Computed values

With r²SCAN, we obtain for Al and Ti on each other's sites in Ti2AlN (space group R3m) (charge: 0) a site-exchange energy for two neighboring atoms of 2.59 eV.

With r²SCAN, we obtain for C1 N1 Zr2 (space group P4/mmm, tetragonal) a TCR at 300 K of 0.47 % per K, a ρ(77 K) of 1.0 micro-ohm cm, a 8 nm wire resistivity at 300 K along the best of three axes of 20 micro-ohm cm, a current-weighted electron mean free path at 300 K of 8.7 nm, a Drude lifetime τ_D at T = 300 K of 9.0 fs and a κ_el at 300 K from the Wiedemann–Franz relation of 52 W/m-K.

With r2SCAN+U+rVV10 shifted to the HSE06 gap, we obtain for CsKVCl6 (space group Cm) a n(0) of 1.92, a high-frequency relative permittivity of 3.69, a refractive index at 589 nm of 2.05, an optical birefringence (λ → ∞) of 0.049, a 589 nm birefringence of 0.062 and a direct-transition absorption onset at α = 1 × 10⁴ cm⁻¹ of 2.51 eV.

Calculations on Si(100) with a ScSi overlayer, with Sb segregation with r2SCAN with HSE06 band edges (remark: this method failed its lab check) yield an n-SBH of 0.23 eV and a p-SBH of 0.89 eV.